DFT results

Ir₆CrTa in P4/mmm, #123 was studied in LDA+SOC, where its DOS within ~0.2 eV of E_F equals 0.723 states/eV per atom, its max. atomic spin moment m_s equals 1.427 μ_B and its max. abs. orbital moment on a single atom equals 0.025 μ_B.

Within r2SCAN, the (11-20) surface of SrCaAu2Zn2 in P-3m1 (6.8 Å film) (remark: doubtful) is found to have a DOS within ~0.2 eV of E_F of 0.623 states/eV per atom.

Within LDA, yttrium antimonide in P6₃/mmc, #194 (remark: doubtful) is found to have a DOS within ~0.2 eV of E_F of 0.296 states/eV per atom and a mean Fermi velocity ⟨v_F⟩ of 4.626 10⁵ m/s.

Within HSE06, AlB2-type BaGa2 in P6/mmm is found to have a DOS within ~0.2 eV of E_F of 0.462 states/eV per atom and a mean Fermi velocity ⟨v_F⟩ of 4.088 10⁵ m/s.

Within PBEsol, GaAlNi₃V in Pmm2, #25 (at the lattice parameters of TaNi₃AlGa) is found to have a DOS within ~0.2 eV of E_F of 0.883 states/eV per atom, a spin polarization around the Fermi energy of -5.71 % and a max. atomic spin moment m_s of 0.832 μ_B.

Sn₂Mg in R32, #155 was studied in vdW-DF-cx (remark: doubtful), where its DOS within ~0.2 eV of E_F equals 0.481 states/eV per atom.

The (001) surface plane of InNiCoSb in P2₁, #4 (15.3 Å slab) was studied in r2SCAN+rVV10, where its DOS within ~0.2 eV of E_F equals 0.581 states/eV per atom.

YScAu2Ge2 in P3m1 (+1.6% biaxial strain in the (0001) plane, other dimensions held) was studied in MS-B86bl (remark: doubtful: the average over energy may be far from the value at the Fermi level itself, and can even change the other way), where its DOS within ~0.2 eV of E_F equals 0.236 states/eV per atom.

Within HLE17, C40 TiSi2 in P6222 is found to have a DOS within ~0.2 eV of E_F of 0.443 states/eV per atom.

Within PBEsol, BiSc₄Te₃ in Pmmm, #47 (at the lattice parameters of Sc₄BiSe₃) is found to have a DOS within ~0.2 eV of E_F of 0.522 states/eV per atom.

Within PBEsol, SnHgCu₂STe₃ in Cm, #8 is found to have a DOS within ~0.2 eV of E_F of 0.086 states/eV per atom.

InZn₂Ca in P4/mmm, #123 (at the lattice parameters of CaAu₂In) was studied in PBEsol, where its DOS within ~0.2 eV of E_F equals 0.522 states/eV per atom, its mean Fermi velocity ⟨v_F⟩ equals 7.709 10⁵ m/s, its directionally averaged bare plasma frequency equals 7.528 eV, its free-carrier plasma energy in the ab plane equals 7.132 eV, its ħω_p,c equals 8.263 eV and its orientation-averaged ρλ product equals 8.394 10⁻¹⁶ Ω m².

Cs₂PF₆ in Fm3̄m, #225 was studied in LDA (remark: doubtful: the average over energy may be far from the value at the Fermi level itself, and can even change the other way), where its DOS within ~0.2 eV of E_F equals 0.456 states/eV per atom.

Ta₆C₃N in R3, #146 was studied in r2SCAN-L, where its DOS within ~0.2 eV of E_F equals 0.453 states/eV per atom.

Mn₂YSi₂ in I4/mmm, #139 was studied in HSE06, where its DOS within ~0.2 eV of E_F equals 0.300 states/eV per atom, its spin polarization around the Fermi energy equals 3.83 % and its max. atomic spin moment m_s equals 3.458 μ_B. In the lab, it shows an ordered moment of 2.4 μB (for Mn).

Within PBEsol, Pd₃V in P6₃/mmc, #194 (biaxially strained by +0.75% in the (0001) plane) is found to have a DOS within ~0.2 eV of E_F of 0.842 states/eV per atom, a spin polarization around the Fermi energy of 60.60 %, a max. atomic spin moment m_s of 0.963 μ_B, a MAE (positive for easy axis) of -0.107 meV/atom, a magnetocrystalline anisotropy energy per unit volume (positive values favor an easy axis) of -1.205 MJ/m³ and an orbital magnetic moment of the most magnetic element of -0.002 μ_B.